- MgAg<sub>2</sub>Ga [P6<sub>3</sub>/mmc]: r2SCAN unit cell volume (8 atoms) 146.3 Å³
- Y<sub>4</sub>AgAl<sub>3</sub> [I4/mmm]: r2SCAN unit cell volume 380.0 Å³, number of formula units Z 2
- Fe<sub>7</sub>Co [Im-3m]: PET-OMat-S (machine-learned potential) unit cell volume (Z = 2) 183.7 Å³
- Ni<sub>2</sub>SnBi [P-6m2]: SevenNet-l3i5 (machine-learned potential) unit cell volume 222.5 Å³, number of atoms in the cell 12